First-principles data

| crystal | symmetry | theory | remark | result |
|---|---|---|---|---|
| VSn2Se6 | C2/m | BEEF-vdW | another spin order may be lower | magnetic moment 1.16 μB/formula unit |
| TlIn2GaSe4 | I222 | r2SCAN meta-GGA | - | total magnetization 0.00 μB per formula unit |
| Cs3AgGe4 | Pmmn | r2SCAN meta-GGA | - | total magnetization 0.00 μB per formula unit |
| Au2HfIn | Fm-3m | DFT (PBE) | - | total magnetic moment 0.00 μB/formula unit |
| VNi6Ge6 | P6/mmm | DFT (PBEsol) | another spin order may be lower | magnetic moment 1.99 μB/formula unit |
| copper gallium oxide (CuGaO2) | Pna21 | r²SCANh | - | net magnetic moment 0.00 μB/formula unit |
| Tl2MoCl6 | Fm-3m | r2SCAN meta-GGA | another spin order may be lower | magnetic moment per formula unit 2.00 μB |
| ZrIr | Cmcm | r2SCAN meta-GGA | - | total magnetic moment per formula unit 0.00 μB |
| V4C2N | P2/c | r2SCAN meta-GGA | - | total magnetic moment per formula unit 0.00 μB |
| boron bismuthide (BBi) | P-3m1 | r²SCAN+rVV10 | - | net magnetic moment per f.u. 0.00 μ_B |
| PdMnO2 | R-3m | AM05 | another spin order may be lower | net magnetic moment per f.u. 3.07 μ_B |
| RbCO2N5 | Cc | r²SCAN+rVV10 | - | total spin moment 0.00 μB per formula unit |